Calculations on chalcopyrite manganese germanium diphosphide with PBE0 yield a Mn spin moment of 4.21 μ_B.
With LAK, we obtain for β-manganese monoboride a Mn spin moment of 2.51 μ_B.